| Crystal | Symmetry | Functional | Rms displacement along one axis at 298 K (Bi) [Å] | Rms displacement along one axis at 298 K (Sc) [Å] | Rms displacement along one axis at 298 K (O) [Å] |
|---|---|---|---|---|---|
| BiSc6O12 | No. 148 | r2SCAN meta-GGA | 0.060 | 0.078 | 0.090 |